Formula & Symmetry & Theory & Result \\
\hline
RbH$_{2}$Cl$_{3}$ & C2/c & DFT (r2SCAN) & isochoric heat capacity (50 K) 63.6 J/(mol K); isochoric heat capacity (100 K) 85.2 J/(mol K); isochoric heat capacity (200 K) 101.4 J/(mol K); isochoric heat capacity (298 K) 112.2 J/(mol K); isochoric heat capacity (600 K) 130.2 J/(mol K); isochoric heat capacity (1000 K) 139.8 J/(mol K) \\
Zr$_{5}$NiPt$_{2}$ & P-4m2 & PBEsol+DMFT & electronic heat capacity coefficient γ 18.608 mJ/(mol K²) \\